r2SCAN meta-GGA gives BaRu2Ge2 [Fddd] a mean Bader basin volume V$_{Bader}$ of Ba of 26.0 Å3, a mean Bader basin volume V$_{Bader}$ of Ru of 21.3 Å3 and a mean Bader basin volume V$_{Bader}$ of Ge of 19.6 Å3.

r2SCAN meta-GGA predicts that FePd2Pt6 [P42/mnm] has a mean Bader basin volume V$_{Bader}$ of Fe of 9.6 Å3, a mean Bader basin volume V$_{Bader}$ of Pd of 13.9 Å3 and a mean Bader basin volume V$_{Bader}$ of Pt of 16.1 Å3.

r2SCAN meta-GGA gives CuPtTa$_{2}$ [#25] a mean Bader basin volume V$_{Bader}$ of Ta of 15.4 Å3, a mean Bader basin volume V$_{Bader}$ of Pt of 19.6 Å3 and a mean Bader basin volume V$_{Bader}$ of Cu of 12.8 Å3.

r2SCAN+U gives Cr2O5 [P212121] a mean Bader basin volume V$_{Bader}$ of Cr of 7.0 Å3 and a mean Bader basin volume V$_{Bader}$ of O of 14.8 Å3.

r2SCAN meta-GGA gives Zn$_{5}$Pt$_{5}$La$_{2}$ [#47] a mean Bader basin volume V$_{Bader}$ of La of 21.4 Å3, a mean Bader basin volume V$_{Bader}$ of Pt of 21.1 Å3 and a mean Bader basin volume V$_{Bader}$ of Zn of 13.9 Å3.

r2SCAN meta-GGA gives SnTi$_{3}$ [#223] a mean Bader basin volume V$_{Bader}$ of Ti of 14.7 Å3 and a mean Bader basin volume V$_{Bader}$ of Sn of 29.0 Å3.

r2SCAN+U+rVV10 predicts that VScRbBr$_{6}$ [#163] has a mean Bader basin volume V$_{Bader}$ of Rb of 29.1 Å3, a mean Bader basin volume V$_{Bader}$ of Sc of 10.3 Å3, a mean Bader basin volume V$_{Bader}$ of V of 12.2 Å3 and a mean Bader basin volume V$_{Bader}$ of Br of 38.3 Å3.

r2SCAN meta-GGA predicts that Ag$_{2}$PdCa$_{8}$ [#8] has a mean Bader basin volume V$_{Bader}$ of Ca of 22.8 Å3, a mean Bader basin volume V$_{Bader}$ of Pd of 59.3 Å3 and a mean Bader basin volume V$_{Bader}$ of Ag of 62.4 Å3.

r2SCAN meta-GGA gives Zn$_{2}$AgK$_{3}$F$_{9}$ [#164] a mean Bader basin volume V$_{Bader}$ of K of 18.7 Å3, a mean Bader basin volume V$_{Bader}$ of Ag of 14.4 Å3, a mean Bader basin volume V$_{Bader}$ of Zn of 8.2 Å3 and a mean Bader basin volume V$_{Bader}$ of F of 14.0 Å3.

r2SCAN+rVV10 gives GdTlSe$_{4}$ [#125] a mean Bader basin volume V$_{Bader}$ of Tl of 31.0 Å3, a mean Bader basin volume V$_{Bader}$ of Gd of 17.0 Å3 and a mean Bader basin volume V$_{Bader}$ of Se of 28.2 Å3.

r2SCAN meta-GGA gives Zn$_{12}$Ag$_{3}$Mn [#123] a mean Bader basin volume V$_{Bader}$ of Mn of 12.9 Å3, a mean Bader basin volume V$_{Bader}$ of Ag of 17.7 Å3 and a mean Bader basin volume V$_{Bader}$ of Zn of 13.9 Å3.

r2SCAN meta-GGA predicts that CuIrLa$_{2}$ [#11] has a mean Bader basin volume V$_{Bader}$ of La of 23.4 Å3, a mean Bader basin volume V$_{Bader}$ of Ir of 29.5 Å3 and a mean Bader basin volume V$_{Bader}$ of Cu of 21.5 Å3.

r2SCAN meta-GGA predicts that Li2Ca2US6 [C2/m] has a mean Bader basin volume V$_{Bader}$ of Li of 4.0 Å3, a mean Bader basin volume V$_{Bader}$ of Ca of 13.3 Å3, a mean Bader basin volume V$_{Bader}$ of U of 17.1 Å3 and a mean Bader basin volume V$_{Bader}$ of S of 33.4 Å3.

r2SCAN+rVV10 gives BiBa$_{4}$P [#123] a mean Bader basin volume V$_{Bader}$ of Ba of 34.4 Å3, a mean Bader basin volume V$_{Bader}$ of Bi of 67.6 Å3 and a mean Bader basin volume V$_{Bader}$ of P of 44.4 Å3.

r2SCAN meta-GGA gives AuPd$_{3}$Sr$_{2}$Sb$_{4}$ [#115] a mean Bader basin volume V$_{Bader}$ of Sr of 19.8 Å3, a mean Bader basin volume V$_{Bader}$ of Pd of 22.8 Å3, a mean Bader basin volume V$_{Bader}$ of Au of 25.3 Å3 and a mean Bader basin volume V$_{Bader}$ of Sb of 26.6 Å3.

r2SCAN+rVV10 gives Ba2YGeTe5 [Cmc21] a mean Bader basin volume V$_{Bader}$ of Ba of 28.6 Å3, a mean Bader basin volume V$_{Bader}$ of Y of 17.0 Å3, a mean Bader basin volume V$_{Bader}$ of Ge of 20.9 Å3 and a mean Bader basin volume V$_{Bader}$ of Te of 45.3 Å3.